Calculated properties

Formula & Space group & System & Method & Remark & Result \\
\hline
Ag$_{7}$Al$_{4}$Zn & C2/m, monoclinic & - & r2SCAN & - & Drude plasma energy ħΩ_p 7.31 eV; RMS Fermi velocity 12.6 ×10⁵ m/s; interconnect figure of merit ρλ 11.9 ×10⁻¹⁶ Ω m²; lowest free-carrier plasma energy 6.66 eV; plasma frequency along the direction where it is highest 7.74 eV; product of bulk resistivity and mean free path (ρ$_{0λ}$) along the optimal axis 10.6 ×10⁻¹⁶ Ω m² \\
Ca$_{6}$GaN$_{5}$ & P6$_{3}$/mcm, hexagonal & free holes & r2SCAN with spin–orbit coupling & The undoped crystal's own electrons and holes change the coefficient by 10 μV/K or more up to 10¹⁹ per cm³ at 900 K, and the second set's often at heavier doping and lower temperature too. Those values, of which some even have their sign reversed, hang on the gap, and on giving electrons and holes the same relaxation time. r2SCAN usually makes a gap too narrow & maximum S²σ/τ at 900 K 11 ×10¹⁰ W/(m K² s) \\